Calculated properties

* Ti5Si [P-62m], external pressure of 5 GPa: AM05 (remark: doubtful: it includes the strain energy of another functional's geometry) enthalpy relative to the R32 phase 39.56 meV per atom